Simulation summary

| crystal | symmetry | system | method | remark | Sommerfeld constant [mJ/(mol K²)] |
|---|---|---|---|---|---|
| Pt$_2$RhAl | P4/mmm | - | PBEsol+DMFT | - | 6.304 |
| ZrAuCuNi$_3$ | R3m | - | PBEsol+DMFT | - | 6.306 |
| SrPdGa2 | R-3m | (11-20) surface, 4.3 Å film | PBEsol+DMFT | - | 4.392 |
| CoPt$_3$Ni$_3$ | Imm2 | - | PBEsol+DMFT | - | 90.65 |
| LaFeIrSn2 | I-4m2 | - | PBEsol+DMFT | not the ground state | 33.790 |
| TaCoP | Pnma | - | PBEsol+DMFT | - | 6.267 |
| V$_2$Pt$_3$Pd | Pmm2 | - | PBEsol+DMFT | - | 13.284 |
| Mo$_4$NiGaS$_8$ | F-43m | constrained to the Cr$_4$NiGaS$_8$ lattice | PBEsol+DMFT | - | 35.70 |
| PdCuSe4 | P2/m | - | PBEsol+DMFT | - | 5.316 |
| ZrNi$_2$P$_2$ | I4/mmm | under biaxial strain of +1% in the (100) plane | PBEsol+DMFT | - | 4.870 |
| Ta2Nb2VN5 | P3m1 | - | PBEsol+DMFT | - | 1.46 |
| TaIrRh | P63/mmc | (10-10) surface, 3.8 Å film | PBEsol+DMFT | - | 7.032 |
| Pt$_2$PdNi$_3$ (11-20) | P3m1 | t$_{film}$ = 4.0 Å | PBEsol+DMFT | - | 54.132 |
| CoSn | P2$_1$/c | constrained to the IrSn lattice | PBEsol+DMFT | - | 2.590 |
| W2IrNi | Pmm2 | - | PBEsol+DMFT | - | 6.548 |
| LaMnSiN | P4/nmm | under uniaxial strain of -3.6% in the [001] direction | PBEsol+DMFT | - | 28.424 |
| Ba2IrRhBi2F2 | P-4m2 | - | PBEsol+DMFT | - | 10.480 |
| PtPd | P-6m2 | - | PBEsol+DMFT | - | 9.290 |
| CaRhP | P6$_3$/mmc | - | PBEsol+DMFT | - | 4.650 |
| Ta$_3$MoN$_2$ | P3m1 | - | PBEsol+DMFT | - | 7.620 |
| LaYFe$_2$CGe$_2$ (010) | Cm | t$_{film}$ = 6.0 Å | PBEsol+DMFT | - | 36.659 |
| cubic perovskite BaNbO3 | Pm-3m | - | PBEsol+DMFT | - | 4.400 |
| LaPdSn | P-62m | (10-10) surface, 6.6 Å film | PBEsol+DMFT | - | 7.281 |
| MoNi$_2$ | Cmcm | - | PBEsol+DMFT | - | 4.581 |